Computed values

[WC] AgCu₂Nb [P4/mmm]: unit cell volume = 57.71 Å³, number of atoms in the cell = 4
[GGA-PBEsol] TiWTa₂C₄ [Cmmm]: unit cell volume = 168.1 Å³, number of atoms in the cell = 16
[PET-MAD-S 1.6 (machine-learned potential)] Zn2GeSiN4 [Pc]: unit cell volume (16 atoms) = 172.8 Å³
[GGA-PBEsol] WIn₂Al₄O₁₂ [P1]: unit cell volume = 195.2 Å³, number of atoms in the cell = 19, volume per atom = 10.27 Å³